Computed values

orthorhombic Ba1 O4 Y2 in Pnma, temperature: 600 K by r²SCAN → median group velocity of heat-carrying phonons along the direction of highest thermal conductivity 2.1 km/s, median relaxation time of heat-carrying phonons along the highest-κ direction 2.4 ps
orthorhombic S1 Ti2 in Pnnm, temperature: 300 K by r²SCAN → median group velocity of heat-carrying phonons along the direction of highest thermal conductivity 2.8 km/s, median relaxation time of heat-carrying phonons along the highest-κ direction 9.1 ps
tetragonal Bi2 Cl1 O4 Tm1 in P4/mmm, temperature: 600 K by r²SCAN → median phonon group velocity (heat-carrying modes, minimum-κ direction) 1.3 km/s, κ-weighted median phonon lifetime for transport along the least conductive direction 11 ps
trigonal Mo1 S3 Se1 W1 in P3m1, temperature: 300 K by r2SCAN+rVV10 → median phonon group velocity (heat-carrying modes, minimum-κ direction) 1.5 km/s, κ-weighted median phonon lifetime for transport along the least conductive direction 190 ps
orthorhombic O3 Pd1 Sr1 in Cmcm, temperature: 300 K by r²SCAN → median group velocity of heat-carrying phonons along the direction of highest thermal conductivity 2.6 km/s, median relaxation time of heat-carrying phonons along the highest-κ direction 11 ps
monoclinic S2 Se2 Sn3 in C2/m, temperature: 300 K by r2SCAN+rVV10 → median phonon group velocity (heat-carrying modes, minimum-κ direction) 0.85 km/s, κ-weighted median phonon lifetime for transport along the least conductive direction 19 ps
orthorhombic In1 S1 in Pnnm, temperature: 300 K by r²SCAN → median phonon group velocity (heat-carrying modes, minimum-κ direction) 1.3 km/s, κ-weighted median phonon lifetime for transport along the least conductive direction 38 ps
orthorhombic Ba2 N5 Nb1 W1 in Cmc2₁, temperature: 600 K by r²SCAN → median group velocity of heat-carrying phonons along the direction of highest thermal conductivity 1.8 km/s, median relaxation time of heat-carrying phonons along the highest-κ direction 2.3 ps
monoclinic Cl4 Os1 Sc4 in C2/c, temperature: 600 K by r²SCAN → median phonon group velocity (heat-carrying modes, minimum-κ direction) 1.8 km/s, κ-weighted median phonon lifetime for transport along the least conductive direction 4.9 ps
monoclinic Co3 Cu1 O16 P4 in Pm, temperature: 300 K by r2SCAN+U → median phonon group velocity (heat-carrying modes, minimum-κ direction) 1.8 km/s, κ-weighted median phonon lifetime for transport along the least conductive direction 5.0 ps
tetragonal La1 O1 P1 Zn1 in P4/nmm, temperature: 300 K by r²SCAN → median phonon group velocity (heat-carrying modes, minimum-κ direction) 2.0 km/s, κ-weighted median phonon lifetime for transport along the least conductive direction 40 ps
monoclinic Na1 O8 S2 Tm1 in P2₁/m, temperature: 300 K by r²SCAN → median group velocity of heat-carrying phonons along the direction of highest thermal conductivity 1.8 km/s, median relaxation time of heat-carrying phonons along the highest-κ direction 5.5 ps
RbNdTe4 in P4/nbm, at 300 K by r2SCAN+rVV10 → median phonon group velocity (heat-carrying modes, minimum-κ direction) 0.91 km/s, κ-weighted median phonon lifetime for transport along the least conductive direction 14 ps
tetragonal Ge1 Rb2 Se4 Zn1 in I4̄2m, temperature: 300 K by r2SCAN+rVV10 → median group velocity of heat-carrying phonons along the direction of highest thermal conductivity 1.6 km/s, median relaxation time of heat-carrying phonons along the highest-κ direction 5.5 ps
tetragonal Cl1 N1 Th1 in P4/nmm, temperature: 300 K by r²SCAN → median group velocity of heat-carrying phonons along the direction of highest thermal conductivity 2.2 km/s, median relaxation time of heat-carrying phonons along the highest-κ direction 7.3 ps
Ag2Mn2AlS6 in C2/m, at 300 K by r²SCAN → median phonon group velocity (heat-carrying modes, minimum-κ direction) 1.1 km/s, κ-weighted median phonon lifetime for transport along the least conductive direction 0.83 ps
monoclinic Ni1 P1 Se3 in C2/m, temperature: 600 K by r2SCAN+rVV10 → median phonon group velocity (heat-carrying modes, minimum-κ direction) 1.5 km/s, κ-weighted median phonon lifetime for transport along the least conductive direction 27 ps
trigonal Bi1 I1 Te1 in P3m1, temperature: 600 K by r2SCAN+rVV10 → median phonon group velocity (heat-carrying modes, minimum-κ direction) 0.81 km/s, κ-weighted median phonon lifetime for transport along the least conductive direction 19 ps
BaMoSbO6 in P312, at 600 K by r2SCAN+U → median phonon group velocity (heat-carrying modes, minimum-κ direction) 1.7 km/s, κ-weighted median phonon lifetime for transport along the least conductive direction 4.3 ps
trigonal Ba1 Ni1 O8 P2 in P3̄, temperature: 300 K by r2SCAN+U → median phonon group velocity (heat-carrying modes, minimum-κ direction) 2.3 km/s, κ-weighted median phonon lifetime for transport along the least conductive direction 10 ps
Na2LiIrO4 in P2/m, at 600 K by r²SCAN → median phonon group velocity (heat-carrying modes, minimum-κ direction) 1.9 km/s, κ-weighted median phonon lifetime for transport along the least conductive direction 3.2 ps
tetragonal As2 Cd1 in I4₁22, temperature: 300 K by r2SCAN+rVV10 → median group velocity of heat-carrying phonons along the direction of highest thermal conductivity 1.7 km/s, median relaxation time of heat-carrying phonons along the highest-κ direction 17 ps
beta-Si₃N₄, temperature: 600 K by r²SCAN → median group velocity of heat-carrying phonons along the direction of highest thermal conductivity 4.9 km/s, median relaxation time of heat-carrying phonons along the highest-κ direction 9.3 ps
trigonal S3 Sc2 in P3̄m1, temperature: 300 K by r2SCAN+rVV10 → median group velocity of heat-carrying phonons along the direction of highest thermal conductivity 2.7 km/s, median relaxation time of heat-carrying phonons along the highest-κ direction 8.1 ps